Simulation summary

r²SCAN gives NaHoAl4C4 (P-3m1) a cell volume per atom of 12.9 Å3/atom.